compound & space group & theory & remark & result \\
\hline
PdTl$_2$Pb$_5$ & I4/m & r²SCAN & - & cell volume V (Z = 4) 924.5 Å³ \\
BaLaSe$_2$ & P6$_3$/mmc & r2SCAN+rVV10 & - & volume of the conventional unit cell 251.4 Å³; number of formula units Z 2; volume per atom 31.43 Å³ \\
CoCu & P6$_3$/mmc & PBE & - & volume of the unit cell 45.81 Å³; number of formula units Z 2; volume per atom 11.45 Å³ \\
Li$_2$PtH$_4$ & I4/mmm & PBE & - & unit-cell volume 134.8 Å³; number of atoms in the cell 14; volume per atom 9.625 Å³ \\
Ba$_4$Zn$_2$Si$_{21}$ & Ama2 & r²SCAN & - & unit cell volume 2249 Å³; number of atoms in the cell 108 \\
AuIn & I4$_1$/amd & PBEsol & - & cell volume V (Z = 4) 158.1 Å³ \\
SrCaSn$_2$O$_6$ & Imm2 & PBEsol & - & unit cell volume (20 atoms) 258.8 Å³ \\
ZnTiO$_2$Cl$_2$ & Pmm2 & MACE-MPA-0+D3(BJ) (machine-learned potential) & - & conventional cell volume 103.8 Å³; number of formula units Z 1 \\
NbSeCl & P63mc & r2SCAN+rVV10 & - & unit cell volume 125.8 Å³; number of atoms in the cell 6 \\
CaBe$_{11}$Se$_{12}$ & R$\bar{3}$c & HSE06 & - & conventional cell volume (hexagonal axes) 2671 Å³; number of atoms in the cell 144 \\
CaLuSe$_2$ & I4$_1$/amd & r²SCAN & - & unit cell volume 377.9 Å³; number of atoms in the cell 16 \\
HfZrVS$_6$ & Cm & rVV10 & - & unit cell volume 384.9 Å³; number of formula units Z 2 \\
RuFeCoGa & P-42m & PBEsol & - & unit cell volume 194.7 Å³; number of atoms in the cell 16 \\
CoPtNi$_4$ & C2/m & MACE-MPA-0 (machine-learned potential) & - & volume of the unit cell 142.0 Å³; number of atoms in the cell 12; volume per atom 11.83 Å³ \\
Be$_3$ZrTe$_5$ & P3m1 & r²SCAN & - & unit cell volume 227.9 Å³; number of formula units Z 1 \\
YTiO$_3$ & P6$_3$/mmc & PBE & - & unit cell volume 129.2 Å³; number of formula units Z 2; volume per atom 12.92 Å³ \\
HfPtNiZn & F$\bar{4}$3m & PET-OMat-S (machine-learned potential) & - & unit cell volume 246.1 Å³; number of atoms in the cell 16 \\
FeMn2Si2 & Immm & SevenNet-0 (machine-learned potential) & doubtful: it relaxed to a cell whose proportions differ from the given one's by over 8% & cell volume 120.5 Å³; number of formula units Z 2 \\
VMoN$_2$ & P312 & r²SCAN & - & unit cell volume 111.5 Å³; number of formula units Z 3; volume per atom 9.291 Å³ \\
Sr$_3$Fe$_2$O$_6$ & R$\bar{3}$c & r2SCAN+U & - & unit cell volume (hexagonal axes, 66 atoms) 882.4 Å³ \\
Ga$_4$N$_2$PSb & Cm & r²SCAN & - & unit cell volume (Z = 2) 302.2 Å³ \\
C$_{16}$H$_4$I$_4$N$_4$ & P$\bar{1}$ & r2SCAN+D3(BJ) & - & unit cell volume (Z = 1) 422.8 Å³; volume per atom 15.10 Å³ \\
ZnCu₂GeS₂Se₂ & No. 1 & r²SCAN & - & unit cell volume (Z = 1) 160.7 Å³; volume per atom 20.08 Å³ \\
Ba2MgS2Cl2 & I4/mmm & BLYP & - & conventional cell volume (Z = 2) 417.0 Å³ \\